DFT results

Within PBEsol, Cd2Zn4S2TeSe3 (C2, #5) is found to have a unit cell volume of 514.2 Å³ and a number of atoms in the cell of 24.
LaScNiP2 (P63mc, #186) was studied in r2SCAN, where its unit cell volume equals 190.3 Å³ and its number of formula units Z equals 2.
Within r2SCAN, bismuth oxyselenide (I4/mmm, #139) is found to have a volume of the conventional unit cell (10 atoms) of 186.5 Å³ and a volume per atom of 18.65 Å³.
Within r2SCAN, ScNi2IrB (P4/mmm) is found to have a unit cell volume of 62.70 Å³ and a number of formula units Z of 1.
TiCoNiAl (P4mm) was studied in PBE, where its cell volume V equals 51.09 Å³ and its number of atoms in the cell equals 4.
Within r2SCAN, Al7As2Sb5 (R3m, #160) is found to have a unit cell volume (hexagonal axes, 42 atoms) of 1156 Å³ and a volume per atom of 27.54 Å³.
Li2AgAs (Cmcm, #63) was studied in r2SCAN+rVV10, where its unit cell volume equals 279.4 Å³ and its number of formula units Z equals 4.
Within PBEsol, V6Cr5Al (Immm, #71) is found to have a unit-cell volume (24 atoms) of 293.2 Å³ and a volume per atom of 12.22 Å³.
Ta3W5C7 (P4/mmm, #123) was studied in r2SCAN, where its conventional cell volume equals 166.3 Å³ and its number of atoms in the cell equals 15.
Within SevenNet-l3i5 (machine-learned potential), Ga4SbAs3 (P-43m, #215) is found to have a volume of the conventional unit cell of 201.7 Å³ and a number of formula units Z of 1.
Within SevenNet-0+D3(BJ) (machine-learned potential), ordered InSbSe0.5Te2.5 (R3m, #160) is found to have a volume of the unit cell (hexagonal axes) of 895.5 Å³ and a number of atoms in the cell of 30.
Within PBEsol, Ga2AlN3 (Immm) is found to have a cell volume of 108.6 Å³ and a number of atoms in the cell of 12.
Within r2SCAN, Tl4Pb3P4S15 (P1, #1) is found to have a conventional cell volume of 726.4 Å³, a number of atoms in the cell of 26 and a volume per atom of 27.94 Å³.
Within PBE, MgHgZnTe3 (P3m1, #156) is found to have a unit cell volume of 201.3 Å³, a number of atoms in the cell of 6 and a volume per atom of 33.56 Å³.
Zn2PCl (P3m1, #156) was studied in LDA, where its volume of the unit cell (Z = 1) equals 83.93 Å³ and its volume per atom equals 20.98 Å³.
SnHgSe2 (R3m, #160) was studied in SevenNet-0+D3(BJ) (machine-learned potential), where its volume of the conventional unit cell (hexagonal axes, 12 atoms) equals 352.7 Å³ and its volume per atom equals 29.40 Å³.
Cs2ZnO2 (I4/mmm, #139) was studied in PET-OMat-S (machine-learned potential), where its volume of the conventional unit cell equals 284.6 Å³ and its number of formula units Z equals 2.
Within SevenNet-0 (machine-learned potential), Hf3Ge2SiN8 (R3m) is found to have a volume of the conventional unit cell (hexagonal axes) of 482.8 Å³ and a number of formula units Z of 3.
Within PBEsol, TiAl3-type TaNi3 is found to have a volume of the conventional unit cell of 95.19 Å³ and a number of formula units Z of 2.
antiperovskite Cu4N was studied in PET-OMat-S (machine-learned potential), where its conventional cell volume (Z = 1) equals 56.92 Å³ and its volume per atom equals 11.38 Å³.
CsZnAs (P-6m2) was studied in r2SCANh, where its conventional cell volume equals 91.84 Å³ and its number of formula units Z equals 1.
Within PET-OMat-S (machine-learned potential), Mo2GaC (R3m, #160) is found to have a unit cell volume (hexagonal axes, Z = 3) of 160.5 Å³.
Within SevenNet-l3i5 (machine-learned potential), TiPtZn (Cmcm) is found to have a unit cell volume (12 atoms) of 188.8 Å³.
Within r2SCAN, HfAuB4 (P6/mmm, #191) is found to have a cell volume of 62.77 Å³ and a number of formula units Z of 1.